Calculated properties

SrLaF5 (P4/mmm); HSE06; unit cell volume: 101.9 Å³; number of atoms in the cell: 7
ZrTi3N2 (Imma); r2SCAN+D3(BJ); unit cell volume: 313.8 Å³; number of formula units Z: 4
LiCd2AlSe4 (I-4); sX-LDA; unit cell volume (Z = 2): 392.7 Å³
ZrTi3C4 (Pm-3m); WC; unit cell volume: 85.69 Å³; number of formula units Z: 1
TaW5Li4 (Cmmm); PBEsol; unit cell volume (20 atoms): 313.3 Å³
AlB2-type ZrB2 (P6/mmm); SevenNet-0 (machine-learned potential); unit cell volume: 31.07 Å³; number of formula units Z: 1
Li5AgSb2O8 (P-4); r2SCAN; unit cell volume (Z = 1): 189.9 Å³
B1 sodium bromide; PBE+D3(BJ); unit cell volume: 205.2 Å³; number of atoms in the cell: 8
PbCaSn2O6 (P4/mmm); PBEsol; unit cell volume (10 atoms): 131.9 Å³
Cr2Mn3Al (P4/mmm); MACE-MPA-0 (machine-learned potential); unit cell volume: 70.57 Å³; number of atoms in the cell: 6
Ti2AgAl3 (P2/m); r2SCAN; unit cell volume (6 atoms): 96.23 Å³
Ba3Li2ZnCd3Ga6 (C2); PBEsol; unit cell volume (30 atoms): 699.1 Å³; volume per atom: 23.30 Å³
HfNiGeSi (P21/m); PET-OMat-S (machine-learned potential); unit cell volume (8 atoms): 132.7 Å³; volume per atom: 16.58 Å³
MgRhNiIn (F-43m); MS-B86bl; unit cell volume: 242.6 Å³; number of formula units Z: 4
Ru2CuNi (P3m1); PBE; unit cell volume (Z = 1): 51.90 Å³
Al2Ga4SbPAs4 (Cm); MACE-MPA-0 (machine-learned potential); unit cell volume (Z = 2): 575.4 Å³; volume per atom: 23.97 Å³
ZnY2GeN4 (I-42m); PET-OMat-S (machine-learned potential); unit cell volume (16 atoms): 241.0 Å³
InGaAl2N4 (Cm); PET-OMAD-S (machine-learned potential); unit cell volume (16 atoms): 190.4 Å³
ScTi2As (Cmcm); PBEsol; unit cell volume (Z = 4): 278.5 Å³
tetragonal lanthanum orthovanadate (I41/amd); vdW-DF-cx; unit cell volume: 364.8 Å³; number of atoms in the cell: 24
R8 elemental silicon (R-3); PBEsol; unit cell volume (hexagonal axes): 425.7 Å³; number of atoms in the cell: 24
CaRh5As2 (Immm); r2SCAN; unit cell volume (16 atoms): 261.3 Å³
Th2GaAs (R-3m); r2SCAN; unit cell volume (hexagonal axes, Z = 3): 336.2 Å³
Sc8C2N3 (C2/m); r2SCAN; unit cell volume: 392.1 Å³; number of formula units Z: 2; volume per atom: 15.08 Å³
LaNiAuGe2 (P4/nmm); r2SCAN; unit cell volume: 187.3 Å³; number of formula units Z: 2
La2IrAgGa (P21/m); r2SCAN; unit cell volume: 248.2 Å³; number of formula units Z: 2
CaCuAgIn (F-43m); PET-OMAD-S (machine-learned potential); unit cell volume (Z = 4): 309.4 Å³; volume per atom: 19.34 Å³
CuTaS3 (Pnma); SevenNet-0 (machine-learned potential); unit cell volume (Z = 4): 404.1 Å³
tetragonal iron monotelluride; revPBE; unit cell volume: 144.2 Å³; number of formula units Z: 2
Ni5Ag3 (Fmmm); PBEsol; unit cell volume (32 atoms): 406.5 Å³
NaHg2 (Fd-3m); PET-OMAD-S (machine-learned potential); unit cell volume (Z = 8): 601.4 Å³
vacancy-ordered double perovskite caesium hexachloroplumbate(IV); r2SCAN; unit cell volume: 1172 Å³; number of atoms in the cell: 36